First-principles data

With r²SCAN+rVV10, we obtain for Fr2SiTe3 in C2/m, No. 12 a shortest Si–Te bond length of 2.46 Å and a shortest Fr–Te bond length of 3.81 Å.

Calculations on Ta3W4 in I4/mmm, No. 139 with r²SCAN yield a Drude plasma frequency of 6.67 eV, an rms Fermi velocity ⟨v_F²⟩^(1/2) of 7.60 ×10⁵ m/s, a resistivity–mean free path product (ρλ) of 8.86 ×10⁻¹⁶ Ω m², a min. plasma freq. of 5.79 eV, a largest principal value of ωp of 7.07 eV and a product of resistivity and electron mean free path along the most favourable axis of 7.80 ×10⁻¹⁶ Ω m².

With r²SCAN + SOC, we obtain for p-type carriers in RbSmSe2 in R-3m, No. 166 a (PF/τ)_max (300 K) of 4.1 ×10¹⁰ W/(m K² s), a (PF/τ)_max (600 K) of 11 ×10¹⁰ W/(m K² s) and a (PF/τ)_max (900 K) of 22 ×10¹⁰ W/(m K² s).

With r²SCAN, we obtain for V2Ni9Ge in P4/mmm, No. 123 a V 3d PDOS at EF (states/eV/V atom) of 1.92, a Ni 3d PDOS at EF (states/eV/Ni atom) of 0.53, a Ge 4s PDOS at EF (states/eV/Ge atom) of 0.013 and a Ge 4p PDOS at EF (states/eV/Ge atom) of 0.44.

Calculations on TiMo2RuN4 in P-3m1, No. 164 with LDA (remark: doubtful: it includes the strain energy of another functional's geometry) yield an E_form of -1.07 eV per atom.

With r²SCAN, we obtain for a neutral F vacancy in Cs2HgF4 in I4/mmm (site 4e at 0 0 0.15, F-rich) an energy of formation with atoms fixed at their unrelaxed positions of 4.38 eV and a ΔM_net of 1 μ_B.

Calculations on PbFCl-type LaSF(001) covered by trigonal Se(10-10) with r²SCAN+rVV10 yield an interfacial work of separation of 0.26 J/m^2, a shortest film–substrate distance of 3.19 Å and a potential step due to the interface dipole of -0.22 eV.

With r²SCAN+rVV10, we obtain for LaInSnBi in Pmmm, No. 47 a N(EF) of 0.47 per eV per atom.